{"formula": "Sc₄GeSe₃", "sg": "No. 13", "xc": "LDA", "remark": "doubtful: it includes the strain energy of another functional's geometry", "energy relative to the I4/mmm order [meV/atom]": 3.394}